crystal, symmetry, system, method, remark, result
alpha-Si3N4, P31c, interstitial Zn, r2SCAN with HSE06 band edges, further charges may be stable, "0–0 transition energy for electron capture starting from charge state +2 3.41 eV; relaxation energy for electron capture in charge state +2 1.05 eV; average phonon energy for electron capture in charge state +2 64 meV; lower limit on the Huang–Rhys factor for electron capture by a center of charge +2 16.5; classical barrier for nonradiative electron capture in the +2 charge state 1.32 eV; Eem (radiative e⁻ capture, initial charge +2) 2.36 eV"
Zr3O3N2, Cm, "point defect V_O, 2a site at (0.9, 0, 0.55)", r2SCAN with HSE06 band edges, further charges may be stable, zero-phonon line for hole capture in charge state +1 2.19 eV